First-principles data

Ca3NiCu [P21/m, no. 11] was studied in DFT-r2SCAN, where its mean separation ⟨d⟩ between nickel and its 9 closest neighbors equals 3.163 Å.